formula  space group  functional  result
VCu  Cmme, No. 67  r²SCAN  conventional cell volume 98.64 Å³; number of atoms in the cell 8; volume per atom 12.33 Å³
UOS  P4/nmm, No. 129  SevenNet-l3i5 (machine-learned potential)  conventional cell volume 97.13 Å³; number of formula units Z 2
ordered Cd₀.₅Zn₀.₅Se₀.₈₇₅Te₀.₁₂₅  Pmm2, No. 25  PET-OMat-S (machine-learned potential)  conventional cell volume 437.9 Å³; number of atoms in the cell 16; volume per atom 27.37 Å³
Ag3Ga  P63/mmc  r²SCAN  conventional cell volume (Z = 2) 135.2 Å³
Al₃SbAs₂  P3m1, No. 156  PET-OMAD-S (machine-learned potential)  conventional cell volume 149.2 Å³; number of formula units Z 1
Ta₃MoRu₄Au₄  Imm2, No. 44  r²SCAN  conventional cell volume (Z = 2) 388.4 Å³
BaY₂Ag₃  P4/mmm, No. 123  PET-OMat-S (machine-learned potential)  conventional cell volume 163.3 Å³; number of formula units Z 1; volume per atom 27.21 Å³
Ba₄Bi₂HgZnO₁₂  R3̄, No. 148  r²SCAN  conventional cell volume (hexagonal axes) 895.2 Å³; number of formula units Z 3